| formula | symmetry | method | result |
|---|---|---|---|
| monoclinic GeSiO4 | P21/c, no. 14 | PET-OMAD-S (machine-learned potential) | conventional cell volume (12 atoms) 103.3 Å³ |
| orthorhombic Rb2PbO3 | Cmcm, no. 63 | AM05 | unit cell volume (Z = 4) 497.5 Å³ |